orthorhombic Co₄Ni (space group Immm) by HSE12s (remark: doubtful: the cells may be in different spin or electronic states, so their differences needn't come from the stated change) -> net moment 9.08 μB/formula unit
tetragonal MnSiSr (space group P4/nmm) by HSE06 (remark: other calculations of this phase find no net moment) -> net moment 3.36 μB/formula unit
tetragonal Ir₃NbSc₂Zr₄ (space group P4/mbm) by r²SCAN -> net moment 0.00 μB/formula unit
tetragonal PdPt₂V (space group P4/mmm) by r²SCAN -> net moment 1.33 μB/formula unit
rhombohedral CaCoSi₂ (space group R3̄m) by r²SCAN -> net moment 0.85 μB/formula unit
cubic perovskite F₃KNi by r²SCAN -> net moment 0.00 μB/formula unit
triclinic N₃₃Sc₇TaTi₂₂W₃ (space group P1) by r²SCAN -> net moment 0.00 μB/formula unit
triclinic I₄LiTh (space group P1̄) by r2SCAN+rVV10 -> net moment 0.00 μB/formula unit
tetragonal Be₁₆Cu₄GePt₃ (space group I4̄2m) by r²SCAN -> net moment 0.00 μB/formula unit
orthorhombic Ca₆F₂₄Pd₅Rh (space group Fmmm) by HSE06 (remark: the magnetic order is undecided) -> net moment 1.00 μB/formula unit
cubic F₂Ti (space group Fm3̄m) by HSE06 (remark: other calculations of this phase find no net moment) -> net moment 2.00 μB/formula unit
RbI3 (space group Cmcm) by rev-vdW-DF2 -> net moment 0.00 μB/formula unit
monoclinic CoMo₁₂O₄₈Zn₁₁ (space group C2) by r2SCAN+U (remark: the magnetic order is undecided) -> net moment 3.00 μB/formula unit
orthorhombic BaSe₄Ta₂ (space group Pbcm) by HSE06 -> net moment 0.00 μB/formula unit
trigonal Cu₂Te (space group P3̄m1) by r²SCAN -> net moment 0.00 μB/formula unit
triclinic Ir₂MoO₈W (space group P1̄) by TPSS (remark: another spin order may be lower) -> net moment 1.28 μB/formula unit
monoclinic Ba₂O₆PtSi (space group P2₁) by r²SCAN -> net moment 0.00 μB/formula unit
trigonal Al₂S₂Se (space group P3m1) by HSE06+D3 -> net moment 0.00 μB/formula unit
hexagonal B₄NbTi (space group P6/mmm) by r²SCAN -> net moment 0.00 μB/formula unit
tetragonal CoMn₂ (space group I4/mmm) by r²SCAN -> net moment 0.00 μB/formula unit
tetragonal Cu₃NbTi₄ (space group P4/mmm) by HSE06 (remark: another spin order may be lower) -> net moment 3.61 μB/formula unit
cubic Ga₃MnSr (space group Pm3̄m) by PBE0-1/3 -> net moment 0.00 μB/formula unit
tetragonal CrO₆S (space group P4/mmm) by LAK (remark: another spin order may be lower) -> net moment 2.17 μB/formula unit
pyrite-type NiS₂ by LDA -> net moment 0.00 μB/formula unit